crystal & space group & method & result \\
\hline
hexagonal LiCuS & P6$_{3}$/mmc & r2SCAN+rVV10 & total magnetic moment per atom 0.00 μB per atom \\
ordered Hf$_{0.5}$Zr$_{0.5}$O$_{2}$ & P2$_{1}$ & DFT (r2SCAN) & E$_{f}$ -3.75 eV atom⁻¹ \\